DFT results

formula  space group  theory  volume of the unit cell [Å³]  number of atoms in the cell
InKF<sub>2</sub>Cl<sub>2</sub>  P4/mmm  r2SCAN meta-GGA  142.5  6